Calculated properties

Within DFT (r2SCAN), O9 Sr4 Ta2 (space group #14) is found to have an effective mass of electrons at an angle of 19° to the crystallographic a axis of 0.92 m_e, an electron effective mass along b of 1.2 m_e and a m_e* at 19° from the ab-plane normal of 1.4 m_e.
Within r²SCAN with HSE06 band edges, a Sr-on-K substitution in scheelite-type KIO4 (in equilibrium with the phases into which the crystal would decompose) (remark: further charges may be stable) is found to have a defect formation energy ΔH_D,q (q = +1, E_F = E_V) of -2.72 eV.
Within r²SCAN with spin–orbit coupling, holes in C3 Er2 Mo2 (space group #12) (remark: The undoped crystal's own electrons and holes change the coefficient by 10 μV/K or more up to 10²¹ per cm³ at 300 K, up to 10²¹ at 600 K and up to 10²¹ at 900 K, and the second set's often at heavier doping and lower temperature too. Those values, of which some even have their sign reversed, hang on the overlap, and on giving electrons and holes the same relaxation time. r2SCAN can close a real gap) is found to have a thermoelectric power (TEP) at 300 K with doping of 1e+18 per cubic centimetre of -10 μV/K, a thermoelectric power (TEP) at 300 K with doping of 1e+19 per cubic centimetre of -10 μV/K, a thermoelectric power (TEP) at 300 K with doping of 1e+20 per cubic centimetre of -10 μV/K and a thermoelectric power (TEP) at 300 K with doping of 1e+21 per cubic centimetre of -2 μV/K.
Cu2Ni3S4 (space group R-3m) was studied in r²SCAN+rVV10 (remark: the magnetic order is undecided), where its magnetization M equals 0.00 μ_B/atom.
2H-LiTaS2 (space group P63/mmc) was studied in DFT (r2SCAN), where its average atomic basin volume of lithium from Bader analysis equals 3.4 Å³, its average atomic basin volume of tantalum from Bader analysis equals 13.6 Å³ and its average atomic basin volume of sulfur from Bader analysis equals 22.9 Å³.
Within DFT (r2SCAN), Ca1 Mg30 O32 Sr1 (space group #123) is found to have a ΔE_hull of 58 meV atom⁻¹, a cohesive energy per atom of 5.21 eV atom⁻¹ and a crystallographic density D_x of 3.65 g/cm3.
Within r²SCAN+rVV10, Al2 Cd1 Se1 Te3 (space group #1) is found to have a hole effective mass at 21° from the normal to the ac plane of 0.48 m_e, a m*_h (16° off [10−1]) of 0.93 m_e and a m*_h (8° off [1−11]) of 3.9 m_e.
Within hybrid DFT (HSE06), the (001) surface of Y3TaO7 (space group Cmcm) (ending in Y2O3 over 2 O, from the bulk band edges) is found to have a valence band maximum below the vacuum level of 5.33 eV.
Fr2 Hg1 Te2 (space group #12) was studied in r²SCAN+rVV10, where its conduction-band density-of-states effective mass equals 0.32 m_e, its N_C (300 K) equals 4.5e+18 cm^-3, its energy offset of the second conduction band from the first equals 1.31 eV, its hole effective mass m_h* equals 1.3 m_e, its valence band DOS mass equals 2.0 m_e and its N_v at 300 K equals 7e+19 cm^-3.
PuI3 (space group R-3) was studied in r²SCAN+rVV10, where its cohesive energy per atom equals 3.42 eV atom⁻¹, its crystallographic density D_x equals 5.84 g/cm3 and its energy of formation including the spin-orbit interaction equals -1.367 eV atom⁻¹. As measured, PuI3 (Cmcm) has a formation enthalpy of -579.2 kJ/mol (298 K). As measured, PuI3 (orthorhombic, Cmcm) has a density of 6.92 g/cm³ (293 K).
Within DFT (r2SCAN), Mo1 Ni6 Pt1 (space group #69) is found to have a DOS at E_F with SOC of 0.86 per eV per atom.
C14H24AuKN2O6S2 (space group P-1) was studied in r²SCAN+rVV10, where its shortest C–H distance equals 1.10 Å, its shortest C–N distance equals 1.17 Å, its shortest C–O distance equals 1.42 Å, its shortest C–S distance equals 1.67 Å, its shortest Au–S distance equals 2.31 Å and its shortest K–O distance equals 2.78 Å.
NbCrAlC (space group P63mc) was studied in DFT (r2SCAN), where its C 2p PDOS per atom integrated over occupied states equals 3.2 and its centre of gravity of the occupied C 2p states with respect to the Fermi energy equals -4.53 eV.
An O self-interstitial in ordered In1.5Al0.5O3 (space group #148) (in the growth that favours it most) was studied in r²SCAN with HSE06 band edges (remark: further charges may be stable), where its defect formation energy with E_F halfway between the VBM and CBM equals 2.92 eV.
Nb6 Ta1 W1 (space group #123) was studied in DFT (r2SCAN), where its elastic modulus c11 equals 236 GPa, its elastic modulus c12 equals 191 GPa, its elastic modulus c13 equals 150 GPa, its elastic modulus c33 equals 274 GPa, its elastic modulus c44 equals 21.4 GPa and its elastic modulus c66 equals 62.0 GPa.
Be1 Cd3 S4 (space group #215) was studied in DFT (r2SCAN), where its conduction-band density-of-states effective mass equals 0.21 m_e, its N_C (300 K) equals 2.4e+18 cm^-3, its energy offset of the second conduction band from the first equals 1.74 eV, its hole effective mass m_h* equals 1.3 m_e, its valence band DOS mass equals 4.8 m_e and its N_v at 300 K equals 2.7e+20 cm^-3.